DFT results

MoWSe3S (#187) | r2SCAN+rVV10 | rms vibrational amplitude of tungsten along a single axis at T = 298 K 0.064 Å | rms vibrational amplitude of molybdenum along a single axis at T = 298 K 0.065 Å | rms vibrational amplitude of selenium along a single axis at T = 298 K 0.072 Å | rms vibrational amplitude of sulfur along a single axis at T = 298 K 0.073 Å
CuAlGeTe4 (I-4) | r2SCAN+rVV10 and r2SCAN | average LO phonon energy 24 meV